Calculated properties

PBEsol+D3(BJ) run on Na2Li in I4/mcm, tetragonal finished: density of states within about 0.2 eV of the Fermi energy = 0.467 states/eV per atom
GGA-PBEsol run on D022 titanium trialuminide finished: density of states within about 0.2 eV of the Fermi energy = 0.436 states/eV per atom, average electron speed at the Fermi level = 4.598 10⁵ m/s, direction-averaged ωp = 4.245 eV, intraband plasma frequency ωp (E ∥ ab) = 4.358 eV, intraband plasma energy for polarisation parallel to the c axis = 4.009 eV, ρ0λ averaged over transport directions = 14.27 10⁻¹⁶ Ω m²
GGA-PBE run on LaScPb in I4/mmm finished: density of states within about 0.2 eV of the Fermi energy = 1.504 states/eV per atom
GGA-PBEsol run on AgCd in Pm-3m finished: density of states within about 0.2 eV of the Fermi energy = 0.250 states/eV per atom, average electron speed at the Fermi level = 14.60 10⁵ m/s, direction-averaged ωp = 9.244 eV, ρ0λ averaged over transport directions = 8.860 10⁻¹⁶ Ω m²
WC run on LuCdGe in P63mc finished: density of states within about 0.2 eV of the Fermi energy = 0.329 states/eV per atom
r²SCAN run on RuNi in R-3m finished: density of states within about 0.2 eV of the Fermi energy = 1.184 states/eV per atom, average electron speed at the Fermi level = 4.064 10⁵ m/s, direction-averaged ωp = 7.710 eV, intraband plasma frequency ωp (E ∥ ab) = 8.090 eV, intraband plasma energy for polarisation parallel to the c axis = 6.889 eV, ρ0λ averaged over transport directions = 4.707 10⁻¹⁶ Ω m²
r²SCAN run on PdMg in Pm-3m, cubic, with the lattice vectors of PdIn finished: density of states within about 0.2 eV of the Fermi energy = 0.412 states/eV per atom, average electron speed at the Fermi level = 6.700 10⁵ m/s, direction-averaged ωp = 7.672 eV, ρ0λ averaged over transport directions = 8.397 10⁻¹⁶ Ω m²
r²SCAN run on Hf3VN4 in P4/mmm, tetragonal finished: density of states within about 0.2 eV of the Fermi energy = 0.312 states/eV per atom, spin polarisation of the electronic states near the Fermi level = 29.41 %
GGA-PBE run on rock-salt zirconium(III) nitride, pressure: 10 GPa finished: density of states within about 0.2 eV of the Fermi energy = 0.307 states/eV per atom, average electron speed at the Fermi level = 10.90 10⁵ m/s
GGA-PBE run on Ta2Co in I4/mcm finished: density of states within about 0.2 eV of the Fermi energy = 0.876 states/eV per atom
DFT-LDA run on Ba2PdO3 in Immm, orthorhombic finished: density of states within about 0.2 eV of the Fermi energy = 0.151 states/eV per atom
SCC-DFTB (tight binding) run on face-centered cubic metallic silver (111) surface, 12.0 Å thick film finished: density of states within about 0.2 eV of the Fermi energy = 0.356 states/eV per atom